Calculated properties

Ba2SrS3 (space group P-3m1); r2SCAN+rVV10; mean on-site force constant Φii of Ba: 78 N/m; mean on-site force constant Φii of Sr: 74 N/m; mean on-site force constant Φii of S: 68 N/m